DFT results

1. Ga3AgBa in Fmm2: SOGGA unit cell volume (Z = 4) 437.3 Å³
2. BaTiO3 in Pm: MACE-MPA-0 (machine-learned potential) cell volume (Z = 1) 67.44 Å³, volume per atom 13.49 Å³
3. NbTiCN in P21/m: PET-OMat-S (machine-learned potential) unit cell volume (8 atoms) 84.92 Å³
4. Mg2GaN in R-3m: BEEF-vdW volume of the unit cell (hexagonal axes, 12 atoms) 192.6 Å³
5. Sn2Au2LaBa in P-3m1: DFT-PBEsol volume of the unit cell (6 atoms) 165.8 Å³
6. BaPaTiTaO6 in P4/mmm: DFT-r2SCAN unit cell volume 300.2 Å³, number of formula units Z 2
7. YCaSe2 in P4/mmm: DFT-r2SCAN unit cell volume (4 atoms) 98.64 Å³
8. Ac5SbSe4 in C2/m: r²SCAN+rVV10 conventional cell volume 652.2 Å³, number of atoms in the cell 20, volume per atom 32.61 Å³
9. In2CO in I-42d: DFT-r2SCAN volume of the conventional unit cell (16 atoms) 262.2 Å³, volume per atom 16.38 Å³
10. AgLi4Cl5 in R-3m: DFT-HSE06 unit cell volume (hexagonal axes, Z = 3) 535.8 Å³
11. 4H-zinc(II) sulfide: Stillinger-Weber (force field) volume of the unit cell (8 atoms) 158.0 Å³, volume per atom 19.75 Å³
12. Al3Ga28LaO48 in P1: r²SCANh cell volume (Z = 1) 842.4 Å³, volume per atom 10.53 Å³
13. CuGdBaTe3 in Cmcm: r²SCAN+rVV10 unit-cell volume (24 atoms) 748.8 Å³
14. SnGe2SiO8 in C2/m: PET-OMAD-S (machine-learned potential) unit cell volume 231.0 Å³, number of formula units Z 2
15. In2WN4 in R-3: DFT-r2SCAN unit-cell volume (hexagonal axes, 126 atoms) 2105 Å³
16. BiTl3Po in P21/m: r²SCAN+rVV10 unit-cell volume 345.0 Å³, number of atoms in the cell 10